DFT results

crystal & symmetry & functional & result \\
\hline
FeB-type HfSi & Pnma & DFT-PBEsol & unit cell volume 134.2 Å³; number of formula units Z 4 \\
NaLiBa$_{2}$F$_{6}$ & Fm$\bar{3}$m, cubic & r2SCAN+rVV10 & conventional cell volume 533.2 Å³; number of atoms in the cell 40 \\